formula  symmetry  functional  result
trigonal SrZnSbI  P3̄m1, trigonal  r2SCAN  unit-cell volume (Z = 2) 274.6 Å³; volume per atom 34.33 Å³
trigonal Sn₃Hg₃Se₅Te  P3m1, trigonal  MACE-MPA-0 (machine-learned potential)  unit-cell volume 320.6 Å³; number of formula units Z 1
SrFe2As2  I4/mmm  RPBE  unit-cell volume (Z = 2) 199.2 Å³
monoclinic CaAlTaO₅  C2/c, monoclinic  r²SCANh  unit-cell volume (Z = 4) 400.6 Å³
orthorhombic Cr₂WCo₅  Cmmm, orthorhombic  AM05  unit-cell volume 173.0 Å³; number of formula units Z 2
orthorhombic Ti₃W₃P₂  Fmm2, orthorhombic  PBE  unit-cell volume 955.5 Å³; number of formula units Z 8; volume per atom 14.93 Å³
hexagonal Ti₂RhPtSi₂  P6̄m2, hexagonal  PBEsol  unit-cell volume 84.14 Å³; number of formula units Z 1; volume per atom 14.02 Å³
tetragonal GeS₂  I4̄2d, tetragonal  PBEsol  unit-cell volume 280.4 Å³; number of formula units Z 4